Q: What does r2SCAN give for tetragonal MgVRh in P4/nmm?
A: The width of hyperbolic range is 0.00 eV and the mean interband ε2 from 800 to 2500 nm is 50.

Q: What does r2SCAN give for orthorhombic Nb₅Rh₆Au in Immm?
A: The width of hyperbolic range is 0.00 eV and the mean interband ε2 from 800 to 2500 nm is 69.

Task: estimate the r2SCAN result for tetragonal Ba₂Pt₃InSn₄ in P4̄m2.
Answer: width of hyperbolic range 0.00 eV and mean interband ε2 from 800 to 2500 nm 29

Task: estimate the r2SCAN result for LaMg3 in P63/mmc.
Answer: width of hyperbolic range 0.00 eV and mean interband ε2 from 800 to 2500 nm 38

Task: estimate the r2SCAN result for tetragonal Sc₂PdGa in P4/mmm.
Answer: width of hyperbolic range 0.00 eV and mean interband ε2 from 800 to 2500 nm 19

Task: estimate the r2SCAN result for tetragonal Ba₅Pt₂Ag in I4/mcm.
Answer: width of hyperbolic range 0.00 eV and mean interband ε2 from 800 to 2500 nm 33

Task: estimate the r2SCAN result for tetragonal HfPtGa₅ in P4/mmm.
Answer: width of hyperbolic range 0.00 eV and mean interband ε2 from 800 to 2500 nm 39

Task: estimate the r2SCAN result for Y2Cu2Al3 in C2/m.
Answer: width of hyperbolic range 0.00 eV and mean interband ε2 from 800 to 2500 nm 40